The (01-12) surface of YbMo6Se8 (space group R-3) (ending in Se over half a plane of Se and Mo) was studied in r²SCAN, where its tensile surface stress averaged over directions equals 0.7 N/m. Within r²SCAN+rVV10, La1 Se6 Y3(001) (space group #11) (top layer half a layer of Y, then Se) is found to have a tensile surface stress averaged over directions of -0.8 N/m. Within r²SCAN, the (10-1) surface of Ti6N5 (space group C2/m) (ending in Ti over Ti4N5) is found to have a tensile surface stress averaged over directions of 4.2 N/m. CrB-type YCo(110) (top layer Y, then Co) was studied in r²SCAN, where its tensile surface stress averaged over directions equals 1.7 N/m. Within r²SCAN, the (001) surface of Gd3Zn11 (space group Immm) (ending in Gd over 2 Zn) is found to have a tensile surface stress averaged over directions of 0.9 N/m. Eu1 Ge1 Zn1(10-12) (space group #194) (top layer ZnGe, then 2 Eu) was studied in r²SCAN, where its tensile surface stress averaged over directions equals 0.5 N/m. The (110) surface of C15 HfFe2 (space group Fd-3m) (ending in half a plane of Fe over HfFe) was studied in r²SCAN, where its tensile surface stress averaged over directions equals 1.5 N/m. Within r²SCAN, the (001) surface of YPd2B2C (space group I4/mmm) (ending in half a plane of Pd over B) is found to have a tensile surface stress averaged over directions of 3.3 N/m. The (013) surface of Ba3Al2Si2 (space group Immm) (ending in Ba over Al) was studied in r²SCAN, where its tensile surface stress averaged over directions equals 0.6 N/m. Ce1 Se3 Yb1(011) (space group #63) (top layer Se, then Se, Se and Ce2Yb2) was studied in r²SCAN+rVV10, where its tensile surface stress averaged over directions equals 1.1 N/m. Al6 Fe5(100) (space group #71) (top layer Al6 Fe5, then Al6 Fe5) was studied in r²SCAN, where its tensile surface stress averaged over directions equals 2.2 N/m. Within r²SCAN, Ge1 P1 Zr4(112) (space group #124) (top layer Zr, then Zr2GeP) is found to have a tensile surface stress averaged over directions of 1.9 N/m. Ba3 O15 Ta5(110) (space group #127) (top layer half a layer of O, then half a layer of Ba, O, half a layer of O and Ta2O2) was studied in r²SCAN, where its tensile surface stress averaged over directions equals 2.0 N/m. double perovskite NaLa2OsO6(001) (top layer half a layer of La, then O) was studied in r²SCAN, where its tensile surface stress averaged over directions equals 0.5 N/m. Ba4 Bi3(110) (space group #220) (top layer half a layer of Ba, then Bi) was studied in r²SCAN+rVV10, where its tensile surface stress averaged over directions equals -0.6 N/m. Within r²SCAN, Sn1 Sr1(010) (space group #63) (top layer Sr, then Sn) is found to have a tensile surface stress averaged over directions of 0.4 N/m. Cu2 S3 Si1(100) (space group #36) (top layer CuS, then SiS) was studied in r²SCAN, where its tensile surface stress averaged over directions equals -0.2 N/m. Ge3 W5(110) (space group #140) (top layer half a layer of Ge, then W2Ge) was studied in r²SCAN, where its tensile surface stress averaged over directions equals 3.9 N/m. Within r²SCAN+rVV10, Al1 Ga2 Sb3(100) (space group #119) (top layer Al1 Ga2 Sb3, then Al1 Ga2 Sb3) is found to have a tensile surface stress averaged over directions of 0.5 N/m. Within r²SCAN, Ge1 Si1 Ti1(11-1) (space group #15) (top layer Ge, then Si) is found to have a tensile surface stress averaged over directions of 1.9 N/m. Within r²SCAN+rVV10, Cd1 Na1 Sb1(100) (space group #62) (top layer Na, then Cd) is found to have a tensile surface stress averaged over directions of 0.4 N/m. Within r²SCAN, Al1 Nb1 O6 Ti1(100) (space group #102) (top layer 3 O, then AlTiNb) is found to have a tensile surface stress averaged over directions of 0.2 N/m. Within r²SCAN, the (100) surface of ZnB2O4 (space group C2/c) (ending in B over 2 O) is found to have a tensile surface stress averaged over directions of 1.3 N/m. The (110) surface of CrB-type LaGa (space group Cmcm) (ending in La over Ga) was studied in r²SCAN, where its tensile surface stress averaged over directions equals 0.3 N/m.